trigonal PbAs₂O₆ in P3̄1m, #162
functional: r²SCAN
vibrational free energy (50 K): 75 meV/atom
vibrational free energy (100 K): 73 meV/atom
vibrational free energy (200 K): 64 meV/atom
vibrational free energy (298 K): 48 meV/atom
vibrational free energy (600 K): -34 meV/atom
vibrational free energy (1000 K): -198 meV/atom

ZnTiF6 in R-3
functional: r²SCAN
vibrational free energy (50 K): 54 meV/atom
vibrational free energy (100 K): 52 meV/atom
vibrational free energy (200 K): 40 meV/atom
vibrational free energy (298 K): 19 meV/atom
vibrational free energy (600 K): -82 meV/atom
vibrational free energy (1000 K): -273 meV/atom

rhombohedral Bi₂GeSe₄ in R3̄m, #166
functional: r²SCAN+rVV10
vibrational free energy (50 K): 17 meV/atom
vibrational free energy (100 K): 9 meV/atom
vibrational free energy (200 K): -21 meV/atom
vibrational free energy (298 K): -63 meV/atom
vibrational free energy (600 K): -237 meV/atom
vibrational free energy (1000 K): -527 meV/atom

Mg2Sn2As3P in C2
functional: r²SCAN+rVV10
vibrational free energy (50 K): 34 meV/atom
vibrational free energy (100 K): 30 meV/atom
vibrational free energy (200 K): 12 meV/atom
vibrational free energy (298 K): -18 meV/atom
vibrational free energy (600 K): -149 meV/atom
vibrational free energy (1000 K): -382 meV/atom

monoclinic Nb₃Tl₂Br₉ in C2/m, #12
functional: r²SCAN+rVV10
vibrational free energy (50 K): 22 meV/atom
vibrational free energy (100 K): 15 meV/atom
vibrational free energy (200 K): -13 meV/atom
vibrational free energy (298 K): -52 meV/atom
vibrational free energy (600 K): -215 meV/atom
vibrational free energy (1000 K): -491 meV/atom

monoclinic IrZnBa₃O₆ in C2/c, #15
functional: r²SCAN
vibrational free energy (50 K): 47 meV/atom
vibrational free energy (100 K): 44 meV/atom
vibrational free energy (200 K): 29 meV/atom
vibrational free energy (298 K): 5 meV/atom
vibrational free energy (600 K): -108 meV/atom
vibrational free energy (1000 K): -315 meV/atom

cubic Sc₂CaO₄ in Fd3̄m, #227
functional: r²SCAN
vibrational free energy (50 K): 65 meV/atom
vibrational free energy (100 K): 65 meV/atom
vibrational free energy (200 K): 58 meV/atom
vibrational free energy (298 K): 43 meV/atom
vibrational free energy (600 K): -37 meV/atom
vibrational free energy (1000 K): -199 meV/atom

rhombohedral SnFeCo₂O₆ in R3, #146
functional: r²SCAN+U
vibrational free energy (50 K): 70 meV/atom
vibrational free energy (100 K): 69 meV/atom
vibrational free energy (200 K): 63 meV/atom
vibrational free energy (298 K): 49 meV/atom
vibrational free energy (600 K): -28 meV/atom
vibrational free energy (1000 K): -186 meV/atom

Nb2RuPtSn2 in I-42d
functional: r²SCAN
vibrational free energy (50 K): 31 meV/atom
vibrational free energy (100 K): 28 meV/atom
vibrational free energy (200 K): 10 meV/atom
vibrational free energy (298 K): -19 meV/atom
vibrational free energy (600 K): -150 meV/atom
vibrational free energy (1000 K): -384 meV/atom

orthorhombic AlCuLa₂S₅ in Cmc2₁, #36
functional: r²SCAN
vibrational free energy (50 K): 37 meV/atom
vibrational free energy (100 K): 34 meV/atom
vibrational free energy (200 K): 17 meV/atom
vibrational free energy (298 K): -10 meV/atom
vibrational free energy (600 K): -133 meV/atom
vibrational free energy (1000 K): -356 meV/atom

hexagonal Cs₃OBr in P6₃/mmc, #194
functional: r²SCAN+rVV10
vibrational free energy (50 K): 15 meV/atom
vibrational free energy (100 K): 4 meV/atom
vibrational free energy (200 K): -33 meV/atom
vibrational free energy (298 K): -81 meV/atom
vibrational free energy (600 K): -273 meV/atom
vibrational free energy (1000 K): -587 meV/atom

monoclinic Cu₂AgF₆ in C2/m, #12
functional: r²SCAN
vibrational free energy (50 K): 44 meV/atom
vibrational free energy (100 K): 41 meV/atom
vibrational free energy (200 K): 27 meV/atom
vibrational free energy (298 K): 3 meV/atom
vibrational free energy (600 K): -111 meV/atom
vibrational free energy (1000 K): -320 meV/atom

tetragonal Fe₂CaP₂ in I4/mmm, #139
functional: r²SCAN
vibrational free energy (50 K): 43 meV/atom
vibrational free energy (100 K): 41 meV/atom
vibrational free energy (200 K): 28 meV/atom
vibrational free energy (298 K): 5 meV/atom
vibrational free energy (600 K): -106 meV/atom
vibrational free energy (1000 K): -311 meV/atom

cubic Au₃Lu₃Sb₄ in I4̄3d, #220
functional: r²SCAN
vibrational free energy (50 K): 17 meV/atom
vibrational free energy (100 K): 10 meV/atom
vibrational free energy (200 K): -20 meV/atom
vibrational free energy (298 K): -62 meV/atom
vibrational free energy (600 K): -235 meV/atom
vibrational free energy (1000 K): -524 meV/atom

TiW3 in P4/mmm
functional: r²SCAN
vibrational free energy (50 K): 33 meV/atom
vibrational free energy (100 K): 30 meV/atom
vibrational free energy (200 K): 12 meV/atom
vibrational free energy (298 K): -15 meV/atom
vibrational free energy (600 K): -143 meV/atom
vibrational free energy (1000 K): -372 meV/atom

hexagonal AgBaAs in P6₃/mmc, #194
functional: r²SCAN+rVV10
vibrational free energy (50 K): 18 meV/atom
vibrational free energy (100 K): 11 meV/atom
vibrational free energy (200 K): -18 meV/atom
vibrational free energy (298 K): -59 meV/atom
vibrational free energy (600 K): -228 meV/atom
vibrational free energy (1000 K): -512 meV/atom

tetragonal MnZn₂CuS₄ in I4̄2m, #121
functional: r²SCAN
vibrational free energy (50 K): 38 meV/atom
vibrational free energy (100 K): 34 meV/atom
vibrational free energy (200 K): 18 meV/atom
vibrational free energy (298 K): -9 meV/atom
vibrational free energy (600 K): -133 meV/atom
vibrational free energy (1000 K): -355 meV/atom

monoclinic MoSmO₄F in P2₁/c, #14
functional: r²SCAN
vibrational free energy (50 K): 65 meV/atom
vibrational free energy (100 K): 63 meV/atom
vibrational free energy (200 K): 52 meV/atom
vibrational free energy (298 K): 32 meV/atom
vibrational free energy (600 K): -64 meV/atom
vibrational free energy (1000 K): -246 meV/atom

Ba5Pt2O9 in P321
functional: r²SCAN
vibrational free energy (50 K): 49 meV/atom
vibrational free energy (100 K): 46 meV/atom
vibrational free energy (200 K): 31 meV/atom
vibrational free energy (298 K): 7 meV/atom
vibrational free energy (600 K): -105 meV/atom
vibrational free energy (1000 K): -311 meV/atom

LaCrAsO in P4/nmm
functional: r²SCAN
vibrational free energy (50 K): 38 meV/atom
vibrational free energy (100 K): 35 meV/atom
vibrational free energy (200 K): 18 meV/atom
vibrational free energy (298 K): -9 meV/atom
vibrational free energy (600 K): -133 meV/atom
vibrational free energy (1000 K): -355 meV/atom

Rb2U2O7 in P21/c
functional: r²SCAN
vibrational free energy (50 K): 51 meV/atom
vibrational free energy (100 K): 48 meV/atom
vibrational free energy (200 K): 32 meV/atom
vibrational free energy (298 K): 7 meV/atom
vibrational free energy (600 K): -109 meV/atom
vibrational free energy (1000 K): -318 meV/atom

Na5TlF8 in I-4
functional: r²SCAN
vibrational free energy (50 K): 41 meV/atom
vibrational free energy (100 K): 39 meV/atom
vibrational free energy (200 K): 24 meV/atom
vibrational free energy (298 K): 1 meV/atom
vibrational free energy (600 K): -114 meV/atom
vibrational free energy (1000 K): -324 meV/atom

orthorhombic VB₄O₇ in Cmcm, #63
functional: r²SCAN+U
vibrational free energy (50 K): 122 meV/atom
vibrational free energy (100 K): 122 meV/atom
vibrational free energy (200 K): 119 meV/atom
vibrational free energy (298 K): 112 meV/atom
vibrational free energy (600 K): 67 meV/atom
vibrational free energy (1000 K): -40 meV/atom

monoclinic Ca₃P₃N₇ in P2/c, #13
functional: r²SCAN
vibrational free energy (50 K): 92 meV/atom
vibrational free energy (100 K): 91 meV/atom
vibrational free energy (200 K): 84 meV/atom
vibrational free energy (298 K): 70 meV/atom
vibrational free energy (600 K): -2 meV/atom
vibrational free energy (1000 K): -149 meV/atom

tetragonal Pt₂Mn in I4₁/amd, #141
functional: r²SCAN
vibrational free energy (50 K): 26 meV/atom
vibrational free energy (100 K): 22 meV/atom
vibrational free energy (200 K): 0.0 meV/atom
vibrational free energy (298 K): -32 meV/atom
vibrational free energy (600 K): -176 meV/atom
vibrational free energy (1000 K): -426 meV/atom

Fe(H2PO4)2·2H2O in P21/c
functional: r²SCAN+U+rVV10
vibrational free energy (50 K): 173 meV/atom
vibrational free energy (100 K): 171 meV/atom
vibrational free energy (200 K): 165 meV/atom
vibrational free energy (298 K): 155 meV/atom
vibrational free energy (600 K): 98 meV/atom
vibrational free energy (1000 K): -19 meV/atom

AgCuGa2Se4 in I-4
functional: r²SCAN
vibrational free energy (50 K): 26 meV/atom
vibrational free energy (100 K): 20 meV/atom
vibrational free energy (200 K): -3 meV/atom
vibrational free energy (298 K): -38 meV/atom
vibrational free energy (600 K): -188 meV/atom
vibrational free energy (1000 K): -446 meV/atom

cubic Rh₄GaLiO₈ in F4̄3m, #216
functional: r²SCAN
vibrational free energy (50 K): 74 meV/atom
vibrational free energy (100 K): 73 meV/atom
vibrational free energy (200 K): 67 meV/atom
vibrational free energy (298 K): 55 meV/atom
vibrational free energy (600 K): -18 meV/atom
vibrational free energy (1000 K): -169 meV/atom

sillenite-type TiBi₁₂O₂₀
functional: r²SCAN
vibrational free energy (50 K): 49 meV/atom
vibrational free energy (100 K): 45 meV/atom
vibrational free energy (200 K): 28 meV/atom
vibrational free energy (298 K): 3 meV/atom
vibrational free energy (600 K): -114 meV/atom
vibrational free energy (1000 K): -326 meV/atom

orthorhombic AgB₃O₅ in Pna2₁, #33
functional: r²SCAN
vibrational free energy (50 K): 117 meV/atom
vibrational free energy (100 K): 116 meV/atom
vibrational free energy (200 K): 109 meV/atom
vibrational free energy (298 K): 99 meV/atom
vibrational free energy (600 K): 39 meV/atom
vibrational free energy (1000 K): -88 meV/atom

tetragonal SnHgCuAgTe₄ in I4̄, #82
functional: r²SCAN+rVV10
vibrational free energy (50 K): 17 meV/atom
vibrational free energy (100 K): 8 meV/atom
vibrational free energy (200 K): -24 meV/atom
vibrational free energy (298 K): -67 meV/atom
vibrational free energy (600 K): -245 meV/atom
vibrational free energy (1000 K): -541 meV/atom

triclinic V₃SnO₈ in P1, #1
functional: r²SCAN+U
vibrational free energy (50 K): 74 meV/atom
vibrational free energy (100 K): 74 meV/atom
vibrational free energy (200 K): 68 meV/atom
vibrational free energy (298 K): 55 meV/atom
vibrational free energy (600 K): -18 meV/atom
vibrational free energy (1000 K): -169 meV/atom